First-principles data

Calculations on Fe12O19Sr (No. 194) with r2SCAN+U yield an opposite-spin valence band edge below the VBM of 0.30 eV and a CBM offset between the two spin channels of 0.33 eV. Calculations on Br6K2RbU (No. 146) with r2SCAN+U yield an opposite-spin valence band edge below the VBM of 2.56 eV and a CBM offset between the two spin channels of 0.12 eV. With r2SCAN+U, we obtain for CoCuF6Tl2 (No. 139) an opposite-spin valence band edge below the VBM of 0.51 eV and a CBM offset between the two spin channels of 2.77 eV. With r2SCAN+rVV10, we obtain for C13H18Cl2FeN4O (No. 1) an opposite-spin valence band edge below the VBM of 1.26 eV and a CBM offset between the two spin channels of 0.35 eV. Calculations on O9SnV3 (No. 9) with r2SCAN+U yield an opposite-spin valence band edge below the VBM of 2.40 eV and a CBM offset between the two spin channels of 0.30 eV. With r2SCAN+U, we obtain for B2CeFO4 (No. 61) an opposite-spin valence band edge below the VBM of 2.95 eV and a CBM offset between the two spin channels of 0.84 eV. With r2SCAN+rVV10, we obtain for C6H8CuN6O8 (No. 14) an opposite-spin valence band edge below the VBM of 0.03 eV and a CBM offset between the two spin channels of 0.65 eV. Calculations on Cs2F6MnNa (No. 139) with r2SCAN+U yield an opposite-spin valence band edge below the VBM of 1.74 eV and a CBM offset between the two spin channels of 2.15 eV. With r2SCAN+U+rVV10, we obtain for KBa2MnCl8 (P-1) an opposite-spin valence band edge below the VBM of 0.12 eV and a CBM offset between the two spin channels of 2.42 eV. Calculations on CeCr4S8 (No. 166) with DFT (r2SCAN) yield an opposite-spin valence band edge below the VBM of 0.25 eV and a CBM offset between the two spin channels of 0.32 eV. Calculations on CeVO3 (P21/c) with r2SCAN+U yield an opposite-spin valence band edge below the VBM of 0.60 eV and a CBM offset between the two spin channels of 0.03 eV. Calculations on SrNp2S5 (P21/c) with DFT (r2SCAN) yield an opposite-spin valence band edge below the VBM of 0.25 eV and a CBM offset between the two spin channels of 1.09 eV.